DFT results

- DyCuGe (P63mc), valence-band holes: r2SCAN + SOC (remark: The undoped crystal's own electrons and holes change the coefficient by 10 μV/K or more up to 10²¹ per cm³ at 300 K, up to 10²¹ at 600 K and up to 10²¹ at 900 K, and the second set's often at heavier doping and lower temperature too. Those values, of which some even have their sign reversed, hang on the overlap, and on giving electrons and holes the same relaxation time. r2SCAN can close a real gap. In the DFT code and without spin-orbit coupling, HSE06 gives these bands no gap) 900 K Seebeck coefficient when doped to 1e+18 carriers per cubic centimeter -29 μV/K, 900 K Seebeck coefficient when doped to 1e+19 carriers per cubic centimeter -29 μV/K, 900 K Seebeck coefficient when doped to 1e+20 carriers per cubic centimeter -27 μV/K, 900 K Seebeck coefficient when doped to 1e+21 carriers per cubic centimeter 8 μV/K
- Ca2IrInC (P4/mmm): r2SCAN meta-GGA lightness in the CIE L*a*b* color space 78, a* value 0.00, b* coordinate in CIELAB colour space -1, metric chroma C*_ab 1
- ordered KSn0.5Ge0.5As0.5Sb0.25P0.25 (Cm), 1/1 SL: DFT (PBEsol) average volume per atom 29.5 Å³ per atom
- niobium oxide dichloride (C2/m): DFT-LDA (remark: doubtful: it includes the strain energy of another functional's geometry) formation energy -2.21 eV/atom; vs measured: NbOCl2 (C2): formation enthalpy = -185 kcal/mol
- La3SnTe2 (Immm): PBEsol + SOC (1/ρ)(dρ/dT) at 300 K 0.35 % per K, volume resistivity at 77 K 5.6 micro-ohm cm, ρ_wire (8 nm, 300 K, best of three axes) 44 micro-ohm cm, current-weighted electron mean free path at 300 K 9.8 nm, transport relaxation time τ_tr (Drude model, 300 K) 17 fs, electronic thermal conductivity from the Wiedemann–Franz law at 300 K 25 W/m·K
- Co3NiSi8 (Pm-3m): r2SCAN meta-GGA Co-projected mean phonon frequency 255 1/cm, Ni-projected mean phonon frequency 232 1/cm, Si-projected mean phonon frequency 322 1/cm
- Y3RhZn2 (P4/mmm): PET-OMat-S (machine-learned potential) bulk modulus B_0 70 GPa
- gallium nitride, P(N)-N(i) pair: HSE06 hybrid DFT binding energy (isolated defects minus complex) for Fermi level in the middle of the gap 0.09 eV, binding energy (isolated defects minus complex) for Fermi level at the conduction band minimum 0.04 eV, binding energy (isolated defects minus complex) for neutral pair from neutral constituents 0.28 eV
- B2 zirconium cobalt: r2SCAN meta-GGA signed spin polarisation of the current (majority +, minority −) 44 %, minimum plasma frequency over all directions 5.11 eV, maximum plasma frequency over all directions 5.11 eV, resistivity × mean free path (ρλ) 10.9 10⁻¹⁶ Ω m², best-axis resistivity scaling figure of merit ρ_0 × λ 10.9 10⁻¹⁶ Ω m², resistivity–mean free path product along the least favorable axis 10.9 10⁻¹⁶ Ω m²
- LaAgGeTe3 (P21/m): r2SCAN+rVV10 dE_g/dP -125 meV/GPa, calculated ∂E_g/∂(ln V) 4.66 eV, bulk modulus under hydrostatic loading 37.2 GPa
- rock-salt barium sulfide, H(i) defect: r2SCAN+rVV10 with HSE06 band edges (1-/1+) transition level above the valence band 2.08 eV, (1-/1+) transition level below the conduction band 1.04 eV
- 2H-molybdenum diselenide (P63/mmc), Mo 3d core level, reference: molybdenum, in space group 229: r2SCAN meta-GGA core-electron binding energy (CEBE) measured from the VB top 228.23 eV, core-electron binding energy shift (ΔCEBE) 0.33 eV, initial-state contribution to the core-level shift 0.20 eV, core-hole screening contribution to the binding energy shift 0.13 eV
- gamma-manganese dioxide (C2/m), temp. 600 K: r2SCAN+U phonon frequency at which cumulative κ_lat reaches 50% of the total 129 1/cm, phonon frequency at which cumulative κ_lat reaches 90% of the total 307 1/cm
- GdBiO3 (Cm): r2SCAN meta-GGA stiffness coefficient c11 90.7 GPa, stiffness coefficient c12 29.7 GPa, stiffness coefficient c13 42.3 GPa, stiffness coefficient c22 112 GPa, stiffness coefficient c23 49.2 GPa, stiffness coefficient c33 123 GPa
- Pt9In2Ga (P4/mmm): r2SCAN meta-GGA DOS at the Fermi level 0.73 per eV per atom
- Y2Sc2BiS3 (Cmmm): DFT (PBEsol) formation energy -1.70 eV/atom